First-principles data

With the Bethe-Salpeter equation (on r²SCAN's bands, from G0W0's gap), we obtain for Mg2SmH7 (#92) (remark: 4f levels left out) a computed optical gap (first bright exciton, based on the G₀W₀ band gap) of 4.11 eV.